{"compound": "Au2CaSrZn", "space_group": "Imm2", "method": "PET-OMat-S (machine-learned potential)", "ΔH_f [eV atom⁻¹]": -0.64}
{"compound": "Mg5Se3Te2", "space_group": "Imm2", "method": "PBEsol+D3", "remark": "doubtful: it includes the strain energy of another functional's geometry", "ΔH_f [eV atom⁻¹]": -1.04}
{"compound": "Ga4Se7Sn", "space_group": "Pc", "method": "AM05", "ΔH_f [eV atom⁻¹]": -0.56}
{"compound": "Ca3Ti2VN6", "space_group": "P-3m1", "method": "r²SCAN", "ΔH_f [eV atom⁻¹]": -1.47}
{"compound": "TlPb", "space_group": "R-3m", "method": "r²SCAN", "ΔH_f [eV atom⁻¹]": 0.00}
{"compound": "SrZr2Pt2", "space_group": "I4/mmm", "method": "r²SCAN", "ΔH_f [eV atom⁻¹]": -0.90}
{"compound": "barium manganite (BaMnO3)", "space_group": "P6_3mc", "method": "r2SCAN0", "ΔH_f [eV atom⁻¹]": -2.46}
{"compound": "Ba3SiO", "space_group": "Imma", "method": "r2SCAN+rVV10", "ΔH_f [eV atom⁻¹]": -1.44}
{"compound": "AlGa4La2Pt3", "space_group": "P-4m2", "method": "r²SCAN", "ΔH_f [eV atom⁻¹]": -0.99}
{"compound": "O11Sr3Te4", "space_group": "P-1", "method": "r²SCAN", "ΔH_f [eV atom⁻¹]": -1.96}
{"compound": "BaMgO8S2", "space_group": "R-3", "method": "PBEsol", "ΔH_f [eV atom⁻¹]": -2.20}
{"compound": "GeLiPt2", "space_group": "Cmcm", "method": "r²SCAN", "ΔH_f [eV atom⁻¹]": -0.53}
{"compound": "LiBTe2", "space_group": "I-42d", "method": "HSE06+D3", "ΔH_f [eV atom⁻¹]": -0.28}
{"compound": "CuVF6", "space_group": "I4/mmm", "method": "r²SCAN", "ΔH_f [eV atom⁻¹]": -2.62}
{"compound": "Ba3Ta4O12", "space_group": "Im-3m", "method": "r²SCAN", "ΔH_f [eV atom⁻¹]": -3.21}
{"compound": "GeIrPdSi", "space_group": "Cmmm", "method": "optPBE-vdW", "ΔH_f [eV atom⁻¹]": -0.20}